{"compound": "amorphous Co38Ni32B30", "method": "r2SCAN", "remark": "a learned potential made the glass", "S_vib at T = 300 K [k_B per atom]": 2.80, "vibrational zero-point energy [meV/atom]": 54.4}
{"compound": "HfTiCu", "space_group": "P4/mmm", "method": "r2SCAN", "distance to the convex hull [meV/atom]": 24, "E_coh per atom [eV/atom]": 5.09, "DOS at the Fermi level [per eV per atom]": 0.49, "Sommerfeld parameter γ from the bare DOS at E_F [mJ/(mol K²)]": 3.48, "ρ [g/cm³]": 9.51, "energy of formation including the spin-orbit interaction [eV/atom]": -0.115}
{"compound": "orthorhombic GaInSr2O5", "space_group": "Cmc21", "method": "r2SCAN", "C_V,m at 50 K [J/(mol K)]": 32.4, "C_V,m at 100 K [J/(mol K)]": 86.4, "C_V,m at 200 K [J/(mol K)]": 153.0, "C_V,m at 298 K [J/(mol K)]": 184.5, "C_V,m at 600 K [J/(mol K)]": 212.4, "C_V,m at 1000 K [J/(mol K)]": 220.5}
{"compound": "monoclinic AlFe3Mn", "space_group": "P21/c", "method": "r2SCAN", "distance to the convex hull [meV/atom]": 66, "E_coh per atom [eV/atom]": 4.25, "DOS at the Fermi level [per eV per atom]": 0.56, "Sommerfeld parameter γ from the bare DOS at E_F [mJ/(mol K²)]": 6.60, "ρ [g/cm³]": 6.58}
{"compound": "Sc4CoAg3", "space_group": "P4/mmm", "system": "+3.6% uniaxial strain along [001], other dimensions held", "method": "PBEsol+DMFT", "electronic specific heat coefficient [mJ/(mol K²)]": 18.640}
{"compound": "ScFeGa2", "space_group": "Pnma", "method": "r2SCAN", "distance to the convex hull [meV/atom]": 49, "E_coh per atom [eV/atom]": 4.02, "DOS at the Fermi level [per eV per atom]": 0.42, "Sommerfeld parameter γ from the bare DOS at E_F [mJ/(mol K²)]": 3.96, "ρ [g/cm³]": 6.19}
{"compound": "NiIrIn2", "space_group": "P4/mmm", "method": "r2SCAN", "distance to the convex hull [meV/atom]": 97, "E_coh per atom [eV/atom]": 4.27, "DOS at the Fermi level [per eV per atom]": 0.31, "Sommerfeld parameter γ from the bare DOS at E_F [mJ/(mol K²)]": 2.92, "ρ [g/cm³]": 12.5, "energy of formation including the spin-orbit interaction [eV/atom]": -0.110}
{"compound": "trigonal Au9Ti2Hf", "space_group": "P-3m1", "method": "PBEsol+DMFT", "electronic specific heat coefficient [mJ/(mol K²)]": 87.70}
{"compound": "rhombohedral Ni2PdPt", "space_group": "R3m", "system": "(11-20)-oriented surface, 5.3 Å thick layer", "method": "PBEsol+DMFT", "electronic specific heat coefficient [mJ/(mol K²)]": 42.16}
{"compound": "Yb4O4Se3", "space_group": "C2/m", "method": "r2SCAN", "distance to the convex hull [meV/atom]": 0.0, "E_coh per atom [eV/atom]": 5.18, "DOS at the Fermi level [per eV per atom]": 1.16, "Sommerfeld parameter γ from the bare DOS at E_F [mJ/(mol K²)]": 30.0, "ρ [g/cm³]": 8.47, "energy of formation including the spin-orbit interaction [eV/atom]": -2.764, "experimental value": "Yb4O4Se3 (phase not stated): density 8.78 g/cm³ (X-ray density)"}
{"compound": "monoclinic SnU2Na2Se6", "space_group": "C2/m", "method": "r2SCAN+rVV10", "E_coh per atom [eV/atom]": 4.40, "DOS at the Fermi level [per eV per atom]": 0.21, "Sommerfeld parameter γ from the bare DOS at E_F [mJ/(mol K²)]": 5.5, "ρ [g/cm³]": 5.99, "energy of formation including the spin-orbit interaction [eV/atom]": -1.311}
{"compound": "tetragonal Ga2PdRhSr", "space_group": "P4/nmm", "method": "r2SCAN", "distance to the convex hull [meV/atom]": 35, "E_coh per atom [eV/atom]": 4.14, "DOS at the Fermi level [per eV per atom]": 0.50, "Sommerfeld parameter γ from the bare DOS at E_F [mJ/(mol K²)]": 5.90, "ρ [g/cm³]": 7.46}
{"compound": "Ag3(AsO4)2", "space_group": "P21/c", "method": "r2SCAN", "C_V,m at 50 K [J/(mol K)]": 62, "C_V,m at 100 K [J/(mol K)]": 129, "C_V,m at 200 K [J/(mol K)]": 207, "C_V,m at 298 K [J/(mol K)]": 250, "C_V,m at 600 K [J/(mol K)]": 300, "C_V,m at 1000 K [J/(mol K)]": 315}
{"compound": "monoclinic Au3Pd4V2", "space_group": "C2/m", "method": "r2SCAN", "E_coh per atom [eV/atom]": 4.19, "DOS at the Fermi level [per eV per atom]": 0.63, "Sommerfeld parameter γ from the bare DOS at E_F [mJ/(mol K²)]": 13.41, "ρ [g/cm³]": 13.23, "energy of formation including the spin-orbit interaction [eV/atom]": -0.196}
{"compound": "orthorhombic PtRb2S2", "space_group": "Immm", "method": "r2SCAN+rVV10", "C_V,m at 50 K [J/(mol K)]": 51.5, "C_V,m at 100 K [J/(mol K)]": 84.0, "C_V,m at 200 K [J/(mol K)]": 109.0, "C_V,m at 298 K [J/(mol K)]": 117.0, "C_V,m at 600 K [J/(mol K)]": 122.5, "C_V,m at 1000 K [J/(mol K)]": 124.0}
{"compound": "tetragonal In2CdSe4", "space_group": "I-42m", "method": "r2SCAN+rVV10", "vibrational entropy S_vib at T = 50 K [J/(mol K)]": 51.1, "vibrational entropy S_vib at T = 100 K [J/(mol K)]": 120.4, "vibrational entropy S_vib at T = 200 K [J/(mol K)]": 221.2, "vibrational entropy S_vib at T = 298 K [J/(mol K)]": 286.3, "vibrational entropy S_vib at T = 600 K [J/(mol K)]": 406.0, "vibrational entropy S_vib at T = 1000 K [J/(mol K)]": 494.2}